compound	space group	system	theory	remark	result
Ti2VSi3	Amm2	+1.6% equibiaxial strain in (100)	PET-OMat-S (machine-learned potential)	without LO-TO splitting	top zone-centre optical mode 389 cm-1
C22H38Cl2O8P2Pt	P-1	-	r²SCAN+rVV10	-	binding energy per atom relative to free atoms (SOC included) 4.42 eV per atom
RaAg2O4	I4_1/a	-	r²SCAN shifted to the HSE06 gap	-	calculated energy difference ΔE (absorption onset minus band gap) 0.05 eV; direct-transition absorption onset at α = 10 × 10⁴ cm⁻¹ 2.79 eV; coefficient of direct absorption for 589 nm light 0.00 per μm; photovoltaic efficiency limit of a 0.5 μm film from direct optical transitions 13.0 %
Sc2ZrP3	Pnma	-	r²SCAN	-	CIELAB lightness 68; redness (a*) -2; CIE 1976 b* coordinate -4; CIELAB chroma 5
RuAu3Zn6	P2_1/m	-	r²SCAN	-	average Bader charge of Ru -0.45 e; average Bader charge of Au -0.67 e; average Bader charge of Zn 0.41 e
Ti2PtAl3	Cmmm	-	GGA-PBEsol	-	mean density of states in a window of roughly ±0.2 eV centred on E_F 0.674 states/eV per atom; polycrystalline shear modulus in the Voigt-Reuss-Hill approximation 76.96 GPa; isotropic Young's modulus in the Voigt–Reuss–Hill (VRH) scheme 196.1 GPa; isotropic Poisson ratio (VRH) 0.274; speed of sound (longitudinal, polycrystalline) 6.038 km s⁻¹; polycrystalline transverse sound velocity 3.367 km s⁻¹
Cs2KDyCl6	Fm-3m	-	HSE06	4f levels left out	calculated energy band gap 6.6 eV
TaPd14Cu	P4/mmm	-	r²SCAN	-	nearest-neighbour Ta–Pd distance 2.70 angstrom; Pd–Pd nearest-neighbor distance 2.71 angstrom; nearest-neighbour Pd–Cu distance 2.72 angstrom
Ni2PtF8	C2/m	-	r²SCAN+U shifted to the HSE06 gap	-	refractive index along the c axis at 589 nm 1.68; refractive index n_b at 589 nm 1.76; refractive index at 589 nm normal to the bc plane 1.79
HfRh4Zn2Sn	P4/mmm	-	r²SCAN	-	incompressibility 196 GPa
La3Si	Cmcm	-	r²SCAN	-	magnetic moment 0.0 Bohr magnetons per atom
CsAuS	Cmcm	negative charge carriers (e⁻)	HSE06 + SOC	-	S (300 K, doping 1e+18 cm⁻³) -443 uV/K; S (300 K, doping 1e+19 cm⁻³) -249 uV/K; S (300 K, doping 1e+20 cm⁻³) -86 uV/K; S (300 K, doping 1e+21 cm⁻³) -33 uV/K
Y2Ag2TeSe3	Cm	-	HSE06 + SOC	-	largest principal value of the undoped σ/τ tensor at 900 K 0.00052 ×10¹⁸ per Ω m s; undoped electrical conductivity normalised by relaxation time τ (second principal axis, 900 K) 0.00042 ×10¹⁸ per Ω m s; undoped σ/τ along the least conducting axis at 900 K 0.00025 ×10¹⁸ per Ω m s
Y2Pt3ZnGa4	P-4m2	-	r²SCAN	-	ΔH_f -0.9 eV per atom
CoAl3	P4/mmm	-	HISS	-	lowest optical phonon frequency at Γ (imaginary shown as negative) 89.43 cm-1
Sc5Ge2Te2	Cmce	-	r²SCAN	-	cell length a 14.30 angstrom; b-axis length 7.416 angstrom; length of lattice vector c 7.430 angstrom